Calculated properties

Compound, Symmetry, Method, Result
B1 zirconium nitride, -, PBEsol, unit cell volume 94.47 Å³; number of atoms in the cell 8
Cu1 Mg4 O5, C2, r2SCAN+U, volume of the conventional unit cell (Z = 8) 748.8 Å³
cubic aluminium fluoride, -, r2SCAN, unit-cell volume 46.48 Å³; number of atoms in the cell 4
TaAs, Fdd2, PBEsol, volume of the conventional unit cell (Z = 8) 273.2 Å³